Computed values

BiSc₂S (R3̄m) / r2SCAN meta-GGA / real part of the relative permittivity at 633 nm 5.2 / Im(ε) at 633 nm 17
SnRuPr (Pnma) / r2SCAN meta-GGA / formation energy -0.55 eV atom⁻¹
Cu₁₀HfSc (Pmmm) / r2SCAN meta-GGA / electric field gradient Vzz at Sc 3.67 ×10²¹ V/m² / Sc quadrupolar asymmetry parameter ηQ 0.09 / Sc quadrupolar coupling magnitude 19.5 MHz / Sc NQR frequency ν_NQR (highest line) 4.17 MHz / electric field gradient Vzz at Hf 19.0 ×10²¹ V/m² / Hf quadrupolar asymmetry parameter ηQ 0.11
Sr2WO4S (P2/c) / r2SCAN meta-GGA / formation energy -2.71 eV atom⁻¹